Computed values

DFT-r2SCAN run on intermetallic TiIr₂ (space group Cmmm) finished: unit cell volume (12 atoms) = 174.1 Å³
optB86b-vdW run on Te4AsP3Se2 (space group Cm) finished: unit cell volume (20 atoms) = 498.2 Å³
DFT-PBEsol run on SrCa3O12 (space group C2) finished: unit cell volume (32 atoms) = 400.5 Å³
r2SCAN+U run on copper beryllium aluminum oxide CuBe₃AlO₅ (space group R-3m) finished: unit cell volume (hexagonal axes, Z = 6) = 480.6 Å³
DFT-PBEsol run on Cs2Y2Hg2SeS5 (space group Amm2) finished: unit cell volume (24 atoms) = 680.7 Å³
HSE06+D3 run on tetragonal CsPb2Br5 (space group I4/mcm) finished: unit cell volume (Z = 4) = 1044 Å³
PBE+D3(BJ) run on alpha-stannous oxide finished: unit cell volume (4 atoms) = 69.93 Å³, volume per atom = 17.48 Å³
HSE06+D3 run on CAl4Cl6O (space group R3m) finished: unit cell volume (hexagonal axes) = 984.8 Å³, number of atoms in the cell = 36
DFT-r2SCAN run on Na2PtSe2 (space group Cmc21) finished: unit cell volume = 450.7 Å³, number of atoms in the cell = 20
DFT-r2SCAN run on scandium gallium nitride Sc₃GaN (space group Cmcm) finished: unit cell volume (20 atoms) = 338.8 Å³, volume per atom = 16.94 Å³
r2SCAN+rVV10 run on Hf₃Te₄S₂ (space group P3m1) finished: unit cell volume = 251.0 Å³, number of atoms in the cell = 9, volume per atom = 27.89 Å³
DFT-r2SCAN run on intermetallic Mg₃Pt₇Au₄ (space group Cmmm) finished: unit cell volume = 444.9 Å³, number of atoms in the cell = 28, volume per atom = 15.89 Å³